First-principles data

- LaRu₂P₂ (space group I4/mmm): PBEsol phonon-limited resistivity at 300 K along the best direction 18.58 μΩ cm, ratio of the highest to the lowest resistivity by direction 3.67, resistivity at 300 K of a square wire 8 nm wide 23.5 μΩ cm